Calculated properties

We ran BLYP on spherocobaltite (CoCO3) (remark: in its own antiferromagnetic order) and found that its magnetic moment per formula unit is 0.00 μB.

When triclinic (C3NSCl3)2(Cl2) (#2) is calculated with r2SCAN+D4, the total magnetic moment is 0.00 μB per formula unit.

We ran DFT (r2SCAN) on Sc8Co2Ag (Imm2) and found that its net magnetic moment per formula unit is 0.00 μB.

We ran rev-vdW-DF2 on rhombohedral Tl2BaTe2 (#166) and found that its magnetic moment is 0.00 μB per formula unit.

When tetragonal Ni5Ge (#123) is calculated with DFT (r2SCAN) (remark: the magnetic order is undecided), the magnetic moment is 2.10 μB/formula unit.

When rhombohedral Ba3N2H4 (#166) is calculated with r2SCAN+rVV10, the net moment per formula unit is 0.00 μB.

We ran vdW-DF-cx on antiperovskite Co4N and found that its magnetic moment is 6.12 μB/formula unit.

When tetragonal Rb3Mg2Cl7 (#139) is calculated with DFT (r2SCAN), the total spin moment per formula unit is 0.00 μB.